Calculated properties

Crystal & Symmetry & System & Method & Remark & Result \\
\hline
rhombohedral Cu$_3$Al$_2$Ge & R$\bar{3}$m, #166 & - & PET-OMat-S (machine-learned potential) & - & min. optical phonon freq. at Γ (imag. as negative) -65.67 cm⁻¹ \\
Ga2GeTe & I-42d & - & HSE06 with spin–orbit coupling & - & number density of carriers of each sign without doping at 600 K 5.6e+14 cm^-3; number density of carriers of each sign without doping at 900 K 4.6e+16 cm^-3 \\
monoclinic Ti$_2$Sc$_2$N$_3$ & C2/m, #12 & (20$\bar{1}$) surface plane, terminated by Sc over N & r2SCAN & - & electron work function 3.47 eV \\
tetragonal CuPd$_3$Zr$_8$ & P4/mmm, #123 & - & r2SCAN & metallic, and in good metals electrons carry most of the heat & Pugh's ratio B/G 2.60; longitudinal sound velocity 4.94 km/s; transverse speed of sound 2.49 km/s; average acoustic velocity 2.80 km/s; T$_{Debye}$ 307 K; minimum lattice contribution to the thermal conductivity 0.75 W/m·K \\
triclinic C$_{10}$H$_{12}$F$_6$FeN$_4$O$_6$S$_2$ & P$\bar{1}$, #2 & - & r²SCAN+rVV10 & - & d$_{NN}$(C–H) 1.09 angstrom; d$_{NN}$(C–N) 1.15 angstrom; d$_{NN}$(C–F) 1.33 angstrom; d$_{NN}$(O–S) 1.44 angstrom; d$_{NN}$(Fe–O) 2.08 angstrom \\
orthorhombic ordered Si$_{0.5}$Ge$_{0.5}$ & Pmm2, #25 & magnesium replacing silicon (site 3 of 5), 1 of 16 replaced & HSE06 & - & computed HOMO-LUMO gap 0.000 eV \\
tetragonal Zn$_2$OS & I$\bar{4}$2d, #122 & - & r²SCAN with spin–orbit coupling & - & S (undoped, τ ∝ 1/DOS, 900 K) -943 uV/K \\
CrO2F2 & P21/c & - & r²SCAN+rVV10 & - & root-mean-square displacement of fluorine atoms along a at 298 K 0.146 angstrom; root mean square displacement (RMSD) of F along the crystallographic b axis at 298 K 0.135 angstrom; r.m.s. amplitude of thermal vibration of F along the c-axis at T = 298 K 0.114 angstrom \\
tetragonal Ga$_3$Au$_4$La$_2$Si & P$\bar{4}$m2, #115 & - & r2SCAN & - & small-sphere absorption in water over the 400–700 nm range 20 μm²/μm³; small-sphere absorption in water over the 700–1350 nm range 6.6 μm²/μm³ \\
monoclinic Al$_2$GaPSb$_2$ & Cm, #8 & - & HSEsol & - & computed band gap 1.31 eV \\
Hf2Co3 & Cmce & - & r2SCAN & - & Co–Co nearest-neighbor distance 2.30 angstrom; d$_{NN}$(Hf–Co) 2.60 angstrom \\
MgHg2Te3 & Imm2 & - & r2SCAN & - & bulk modulus 39 GPa \\
Ag2PbSeS & I4cm & - & r²SCAN+rVV10 shifted to the HSE06 gap & - & computed onset–gap separation (E$_{onset}$ − E$_{gap}$) 0.34 eV; energy at which direct absorption first reaches 10 per micrometre 1.96 eV; direct optical absorption coefficient α at λ = 589 nm 16 per μm; η$_{max}$ of an ideal 0.5 μm thick solar cell (direct transitions only) 22.2 % \\
NaHg2IO6 & R-3 & - & r2SCAN & - & m$_h$ (∥ ab) 2.1 m0; hole effective mass along [001] 3.8 m0 \\
CrTiF6 & C2/m & - & r²SCAN+U & - & d$_{NN}$(Cr–F) 1.91 angstrom; d$_{NN}$(Ti–F) 1.96 angstrom \\
trigonal Pb$_3$Mg$_3$TeO$_{14}$P$_2$ & P321, #150 & positive charge carriers (holes) & r²SCAN with spin–orbit coupling & - & S (900 K, doping 1e+18 cm⁻³) 776 uV/K; S (900 K, doping 1e+19 cm⁻³) 578 uV/K; S (900 K, doping 1e+20 cm⁻³) 380 uV/K; S (900 K, doping 1e+21 cm⁻³) 184 uV/K \\
cubic InCoLa$_3$ & Pm$\bar{3}$m, #221 & - & r2SCAN & - & Drude plasma frequency 4.19 eV; RMS Fermi velocity 4.82 ×10⁵ m/s; ρ$_0$ × λ 14.7 ×10⁻¹⁶ Ω m² \\
W2Co3Si & P63/mmc & (11-20) surface, no spin & PBEsol & - & surface energy σ 3.16 J m⁻² \\
Ba$_3$Nb$_2$O$_8$ (01$\bar{1}$2) with a BaMoO$_3$ (100) overlayer & - & - & r²SCAN+rVV10 & - & closest atomic contact across the interface 2.01 angstrom; interface dipole Δ 0.72 eV \\
monoclinic Ti$_2$PuLi$_3$S$_6$ & C2/m, #12 & - & r2SCAN & - & electric field gradient V$_{zz}$ at Ti 4.12 ×10²¹ V/m²; Ti quadrupolar asymmetry parameter η$_Q$ 0.01; size of the Ti NMR quadrupolar coupling C$_Q$ 24.6 MHz; frequency of the uppermost Ti NQR line 5.27 MHz \\
Au4Zn3 & I4/mmm & - & r2SCAN & - & CIELAB lightness L* 91; CIELAB a* (+ red, − green) -1; b* value 9; CIELAB chroma C* 9 \\
Mn2PdPt & Cmmm & - & r2SCAN & - & mass per unit volume 11.64 g cm⁻³; decomposition energy (negative if stable) -14 meV atom⁻¹; atomisation energy per atom 4.73 eV atom⁻¹; total density of states (TDOS) at E$_F$ 0.09 per eV per atom \\
tetragonal CrInMgO$_4$ & P4$_1$22, #91 & at T = 600 K & r²SCAN+U & - & intragrain lattice thermal conductivity along a for a grain size of 100 nm 4.7 W/m·K; intragrain lattice thermal conductivity along b for a grain size of 100 nm 4.7 W/m·K; lattice thermal conductivity along the c axis within a single 100 nm grain 5.0 W/m·K \\
PdCu7 & Fm-3m & - & r²SCAN+rVV10 & - & V/N 11.8 Å³/atom \\